{"compound": "K2NaNbSe4", "space_group": "I-42m, #121", "method": "DFT-PBEsol", "lattice constant a [Å]": 7.968, "lattice constant c [Å]": 7.275, "density [g/cm³]": 3.667, "mean distance to the nearest neighbour [Å]": 2.694}
{"compound": "BaSn3O4", "space_group": "P-62c, #190", "method": "MACE-MPA-0 (machine-learned potential)", "volume [Å³ per atom]": 20.1}